Computed values

[DFT-r2SCAN] Ca2 N4 Np1 Sr1 (#74): magnitude of the Np spin magnetic moment with spin-orbit coupling = 0.96 μB
[r²SCAN+rVV10] Gd1 I2 La1 Si2 (#156): magnitude of the Gd spin magnetic moment with spin-orbit coupling = 7.05 μB
[DFT-r2SCAN] Mn1 V4 W1 (#10): magnitude of the Mn spin magnetic moment with spin-orbit coupling = 2.47 μB
[DFT-r2SCAN] Hf2 Ti1 Zn1 (#123): magnitude of the Ti spin magnetic moment with spin-orbit coupling = 1.12 μB
[r²SCAN+U] Fr2 Np1 O3 (#36): magnitude of the Np spin magnetic moment with spin-orbit coupling = 2.22 μB, spin contribution to the total magnetic moment with SOC = 2.87 μB per formula unit
[DFT-r2SCAN] Sr8Sn2Ge (C2/m): magnitude of the Sr spin magnetic moment with spin-orbit coupling = 0.13 μB, spin contribution to the total magnetic moment with SOC = 3.88 μB per formula unit
[r²SCAN+U] Nb1 O4 W1 (#65): magnitude of the W spin magnetic moment with spin-orbit coupling = 1.39 μB
[r²SCAN+U] Eu2MnSbO7 (Imma): magnitude of the Eu spin magnetic moment with spin-orbit coupling = 6.04 μB, magnitude of the Mn spin magnetic moment with spin-orbit coupling = 3.26 μB, spin contribution to the total magnetic moment with SOC = 15.95 μB per formula unit
[r²SCAN+U] Br2 Np1 O6 Pu1 (#12): magnitude of the Pu spin magnetic moment with spin-orbit coupling = 1.46 μB, spin contribution to the total magnetic moment with SOC = 0.08 μB per formula unit
[DFT-r2SCAN] Co2 Ir3 Pt2 (#65): magnitude of the Co spin magnetic moment with spin-orbit coupling = 2.10 μB, magnitude of the Ir spin magnetic moment with spin-orbit coupling = 0.16 μB, magnitude of the Pt spin magnetic moment with spin-orbit coupling = 0.24 μB
[DFT-r2SCAN] Fe2Rh5Sn (Pbam): magnitude of the Fe spin magnetic moment with spin-orbit coupling = 3.43 μB, spin contribution to the total magnetic moment with SOC = 9.44 μB per formula unit
[DFT-r2SCAN] Ce2 N1 O1 Te1 (#119): magnitude of the Ce spin magnetic moment with spin-orbit coupling = 0.49 μB
[DFT-r2SCAN] Cs3AmF7 (Cm): magnitude of the Am spin magnetic moment with spin-orbit coupling = 4.31 μB, spin contribution to the total magnetic moment with SOC = 4.83 μB per formula unit
[DFT-r2SCAN] Al1 Fe1 Ga2 Ir2 Zr3 (#8): magnitude of the Fe spin magnetic moment with spin-orbit coupling = 2.23 μB, spin contribution to the total magnetic moment with SOC = 1.96 μB per formula unit
[DFT-r2SCAN] CmCH (C2/m): magnitude of the Cm spin magnetic moment with spin-orbit coupling = 6.12 μB
[DFT-r2SCAN] Y2TiPt4Ga3 (P-4m2): magnitude of the Ti spin magnetic moment with spin-orbit coupling = 0.19 μB, spin contribution to the total magnetic moment with SOC = 0.49 μB per formula unit